Computed values

MACE-MPA-0 (machine-learned potential) predicts that Rh₂Co₃PtAl₂ (Pmmm, orthorhombic) has a volume of the unit cell of 104.7 Å³, a number of atoms in the cell of 8 and a volume per atom of 13.09 Å³. GGA-PBEsol predicts that LuPt₅As (P4/mmm, tetragonal) has a conventional cell volume of 115.0 Å³ and a number of formula units Z of 1. GGA-PBEsol gives CaAlGe (P-6m2, hexagonal) a volume of the conventional unit cell (3 atoms) of 66.69 Å³ and a volume per atom of 22.23 Å³. r2SCAN meta-GGA predicts that CGeSi₄ (P3m1, trigonal) has a cell volume V of 103.3 Å³ and a number of formula units Z of 1. PET-MAD-S 1.6 (machine-learned potential) predicts that Cs₃FBr₂ (P-6m2, hexagonal) has a cell volume V of 241.9 Å³, a number of formula units Z of 1 and a volume per atom of 40.32 Å³. GGA-PBEsol gives Ta2NbSe4 (Pm) a unit cell volume of 294.8 Å³ and a number of formula units Z of 2. r2SCAN meta-GGA gives Zr₃Sc₅Pb₈ (Cm, monoclinic) a cell volume V (32 atoms) of 798.7 Å³. r2SCAN meta-GGA predicts that SnGe (F-43m) has a conventional cell volume (8 atoms) of 230.2 Å³ and a volume per atom of 28.78 Å³. r2SCAN meta-GGA gives Ag₄RuO₅ (P2/c, monoclinic) a volume of the unit cell of 561.2 Å³ and a number of atoms in the cell of 40. MACE-MPA-0 (machine-learned potential) predicts that GaB₃NP₃ (Pm, monoclinic) has a unit cell volume (Z = 1) of 94.27 Å³. r2SCAN meta-GGA gives KOs₂B₂ (I4/mmm, tetragonal) a unit cell volume (Z = 2) of 185.4 Å³. MACE-MPA-0 (machine-learned potential) gives corundum-type indium oxide a cell volume V (hexagonal axes) of 397.1 Å³ and a number of formula units Z of 6. SevenNet-0 (machine-learned potential) gives CaMgAsBr (Pmm2, orthorhombic) a cell volume V of 131.5 Å³ and a number of formula units Z of 1. GGA-PBE gives thallium lead iodide (Cmcm, orthorhombic) a unit cell volume (20 atoms) of 872.0 Å³ and a volume per atom of 43.60 Å³. PET-OMat-S (machine-learned potential) gives ordered Sn₀.₃₇₅Ge₀.₃₇₅Si₀.₂₅ (Pmm2, orthorhombic) a cell volume V of 219.4 Å³ and a number of atoms in the cell of 8. r2SCAN meta-GGA predicts that PdNi₂InSb (P3m1, trigonal) has a unit-cell volume of 81.76 Å³ and a number of atoms in the cell of 5. r2SCAN meta-GGA gives ZrNb3Si2C6 (P3m1) a volume of the unit cell of 159.3 Å³ and a number of formula units Z of 1. HSE06 hybrid DFT gives defect chalcopyrite HgAl₂Te₄ a cell volume V of 459.9 Å³ and a number of formula units Z of 2. PET-MAD-S 1.6+D3(BJ) (machine-learned potential) predicts that MgZnHgCl₆ (Cm, monoclinic) has a cell volume V (18 atoms) of 414.2 Å³ and a volume per atom of 23.01 Å³. PET-OMat-S+D3(BJ) (machine-learned potential) predicts that TiPt₂S₅Se (Cm, monoclinic) has a unit cell volume (Z = 2) of 330.0 Å³. r2SCAN0 gives monoclinic cupric oxide (C2/c, monoclinic) a unit cell volume (Z = 4) of 81.52 Å³. r2SCAN meta-GGA predicts that CaMg₂Pd₃ (P4/mmm, tetragonal) has a unit cell volume of 105.3 Å³, a number of atoms in the cell of 6 and a volume per atom of 17.55 Å³. r2SCAN+rVV10 predicts that K₂SbAsF₁₀ (P-1, triclinic) has a unit cell volume (Z = 2) of 432.9 Å³. r2SCAN meta-GGA gives HfTiAl (P63/mmc) a volume of the unit cell of 108.6 Å³ and a number of formula units Z of 2. r2SCAN+rVV10 predicts that Rb₂ThI₄Br₂ (C2/m, monoclinic) has a volume of the conventional unit cell of 766.1 Å³ and a number of formula units Z of 2. r2SCAN meta-GGA gives PdAl₂ (I4/mmm, tetragonal) a cell volume of 89.46 Å³, a number of formula units Z of 2 and a volume per atom of 14.91 Å³. PET-OMAD-S (machine-learned potential) gives Ir2TiAl4 (R-3m) a cell volume (hexagonal axes) of 320.4 Å³ and a number of formula units Z of 3. GGA-PBEsol predicts that Sr₄HfGe₃O₁₂ (P-1, triclinic) has a unit cell volume of 232.9 Å³ and a number of formula units Z of 1. r2SCAN meta-GGA predicts that Li2TlGaTe4 (I-4) has a cell volume V (Z = 2) of 516.1 Å³ and a volume per atom of 32.25 Å³. r2SCAN meta-GGA predicts that Ta₅Ni₄P₄ (I4/m, tetragonal) has a unit cell volume of 342.7 Å³ and a number of atoms in the cell of 26. PET-OMat-S (machine-learned potential) predicts that TiVGe (P-62m, hexagonal) has a volume of the conventional unit cell of 137.5 Å³ and a number of formula units Z of 3. r2SCAN meta-GGA predicts that NaTl₂InBr₄ (P2/m, monoclinic) has a unit cell volume of 275.8 Å³ and a number of formula units Z of 1.